## Mg14ZnSb (Amm2, orthorhombic)
r2SCAN meta-GGA results
interstitial electron count per f.u.: 4.77

## Sc3IrO (Cmcm, orthorhombic)
r2SCAN meta-GGA results
interstitial electron count per f.u.: 0.10